Computed values

CoHgS2 (R-3m, no. 166)
functional: PET-OMat-S (machine-learned potential)
unit cell volume (hexagonal axes): 228.3 Å³
number of atoms in the cell: 12

Mo3N6Nb2Zr (P3m1, no. 156)
functional: GGA-PBEsol
unit cell volume (12 atoms): 124.9 Å³
volume per atom: 10.41 Å³

Fe3Al2 (Fdd2)
functional: GGA-PBEsol
unit cell volume (40 atoms): 483.2 Å³
volume per atom: 12.08 Å³

AuLuPd2 (C2/m, no. 12)
functional: HSE
unit cell volume (8 atoms): 138.7 Å³